Formula, Space group, Theory, Energy spacing of the two uppermost valence bands [eV]
K3ScU2O9, P-3m1, r2SCAN, 0.14